DFT results

The (32-51) surface of TiMo6Mn in R-3m was studied in DFT (PBEsol), where its surface energy equals 3.22 J/m2.
Within HSE06 hybrid DFT, a (11-20) slab of Ti4CuAl3 in R3m, #160 (5.7 Å slab) (remark: doubtful: it includes the strain energy of another functional's geometry) is found to have a surface energy of 1.55 J/m2.
A (010) slab of AuGaTe2 in Ibam, #72 (top layer Te, then AuGa) was studied in r²SCAN+rVV10, where its surface energy equals 0.20 J/m2.
Within r²SCAN+rVV10, a (10-11) slab of SrIn2As2 in P63/mmc, #194 is found to have a surface energy of 0.86 J/m2.
Within r2SCAN meta-GGA, a (11-20) slab of Cu3TeS3Cl in R3m, #160 (top layer half a layer of S, then Cu) is found to have a surface energy of 0.41 J/m2.
Within r2SCAN meta-GGA, a (112) slab of TiW7 in P4/mmm, #123 is found to have a surface energy of 3.40 J/m2.
A (021) slab of ScPtZn2 in Pmmn, #59 (top layer PtZn, then ScZn) was studied in r2SCAN meta-GGA, where its surface energy equals 1.30 J/m2.
The (211) surface of Zr4Zn2O in Fd-3m was studied in r2SCAN meta-GGA, where its surface energy equals 1.85 J/m2.
A (100) slab of NaGaTe2 in I4/mcm, #140 was studied in r²SCAN+rVV10, where its surface energy equals 0.29 J/m2.
Within r2SCAN meta-GGA, the (001) surface of SrCu2As2 in I4/mmm (ending in half a plane of Sr over As) is found to have a surface energy of 0.63 J/m2.
Within r2SCAN meta-GGA, a (100) slab of Ca2P2Se6 in P21/c, #14 (top layer Se, then Se and Ca) is found to have a surface energy of 0.25 J/m2.
A (10-1) slab of RbAgHfTe2S in P21/m, #11 was studied in r2SCAN meta-GGA (remark: may be polar), where its surface energy equals 0.55 J/m2.
A (150) slab of Rb4Fe16GeTe19 in C2, #5 was studied in r2SCAN meta-GGA (remark: may be polar), where its surface energy equals 0.33 J/m2.
A (01-15) slab of GeS2 in R-3m, #166 was studied in r²SCAN+rVV10, where its surface energy equals 0.22 J/m2.
A (110) slab of Ta2AuAl in P4mm, #99 (8.0 Å slab) was studied in MACE-MPA-0 (machine-learned potential), where its surface energy equals 1.79 J/m2.
Within MS-B86bl, the (100) surface of CuZrP2 in P4/nmm (3.6 Å film) (remark: doubtful: it includes the strain energy of another functional's geometry) is found to have a surface energy of 1.26 J/m2.
Within r2SCAN meta-GGA, a (10-13) slab of Hf2Ti3N4 in P-3m1, #164 is found to have a surface energy of 1.67 J/m2.
The (0001) surface of Ni3In in P63/mmc was studied in r2SCAN meta-GGA, where its surface energy equals 1.64 J/m2.
Within r2SCAN meta-GGA, a (010) slab of Ag3Sb in Pmmn, #59 (top layer half a layer of AgSb, then 2 Ag) is found to have a surface energy of 0.64 J/m2.
Within r2SCAN meta-GGA, a (110) slab of β-Bi2Ti4O11 (top layer Bi, then O) is found to have a surface energy of 0.70 J/m2.
A (511) slab of CuS2 in Pa-3, #205 was studied in r2SCAN meta-GGA, where its surface energy equals 0.43 J/m2.
Within r2SCAN meta-GGA, a (1-10) slab of TlTi8Nb8Sb7O48 in P1, #1 is found to have a surface energy of 0.81 J/m2.
Within r2SCAN meta-GGA, a (20-1) slab of Pd5Si in C2/m, #12 is found to have a surface energy of 1.57 J/m2.
A (20-1) slab of Zr3Te4 in C2/m, #12 (top layer Te, then Te and Zr) was studied in r²SCAN+rVV10, where its surface energy equals 0.41 J/m2.
The (10-11) surface of Sc4Pt2Ag in R-3m (11.8 Å film) was studied in DFT (PBEsol), where its surface energy equals 1.50 J/m2.
Within r²SCAN+rVV10, the (11-1) surface of Te5S in C2 is found to have a surface energy of 0.28 J/m2.
The (100) surface of ZnBe3Te4 in P-43m (ending in half a plane of Be over 2 Te) was studied in r2SCAN meta-GGA, where its surface energy equals 0.62 J/m2.
The (100) surface of Ni3ZnAlGe5 in Immm (no spin) was studied in DFT (PBEsol), where its surface energy equals 1.12 J/m2.
A (015) slab of BiCuS2 in Pnma, #62 was studied in r²SCAN+rVV10, where its surface energy equals 0.49 J/m2.
Within r2SCAN meta-GGA, a (001) slab of ZrTa3C4 in I4/mmm, #139 is found to have a surface energy of 1.68 J/m2.
Within r2SCAN meta-GGA, a (100) slab of SrIr4Ge6 in I-42m, #121 is found to have a surface energy of 1.18 J/m2.
Within r2SCAN meta-GGA, the (113) surface of W3NiB3 in Cmcm (no spin) is found to have a surface energy of 2.99 J/m2.